Simulation summary

Within LDA, CdMgSSe [P3m1] is found to have a unit-cell volume of 301.3 Å³, a number of atoms in the cell of 12 and a volume per atom of 25.11 Å³. AgHf₂Ti [P4/mmm] was studied in HSE06, where its volume of the conventional unit cell equals 79.28 Å³ and its number of atoms in the cell equals 4.